lanthanum yttrium indium telluride La2YIn3Te6 (C2/m)
functional: PBEsol
unit-cell volume (Z = 2): 818.4 Å³
volume per atom: 34.10 Å³

Cr (Im-3m)
functional: LAK
unit cell volume (2 atoms): 23.48 Å³